Calculations on orthorhombic Se4SrTb2 (Pnma) with r2SCAN (remark: 4f moments left out) yield a magnetic moment of 0.00 μB per formula unit.
Calculations on hexagonal PVZr (P-62m) with AM05 yield a magnetic moment per formula unit of 0.86 μB.
Calculations on orthorhombic Be18Te18Zr19 (Pmm2) with r²SCAN+rVV10 yield a net magnetic moment of 0.00 μB per formula unit.
With r2SCAN, we obtain for K8Na7MoC16 (Pm) (remark: the magnetic order is undecided) a magnetic moment of 1.00 μB/formula unit.
With PBE, we obtain for LiInFe4O8 (F-43m) (remark: not the ground state; doubtful) a total spin moment of 17.25 μB/formula unit.
With r2SCAN, we obtain for tetragonal La2Pt2Sb (P4/mbm) a net magnetic moment of 0.00 μB per formula unit.
With LDA, we obtain for half-Heusler MnPtSn (F-43m) a magnetic moment per formula unit of 3.46 μB.
With r2SCAN, we obtain for V72MnGe23N24 (Fmm2) (remark: the magnetic order is undecided) a total spin moment of 1.68 μB per formula unit.
Calculations on tetragonal LaMnSi (P4/nmm) with HSE06 yield a magnetic moment per formula unit of 3.93 μB.
With r2SCAN, we obtain for trigonal O6SbSiTl (P-31c) a total spin moment per formula unit of 0.00 μB.
Calculations on rhombohedral Co8LiZr3 (R3m) with r2SCAN yield a net moment of 8.87 μB/formula unit.
Calculations on Li3MnFe2O6 (C2/m) with r2SCAN yield a total spin moment of 0.00 μB per formula unit.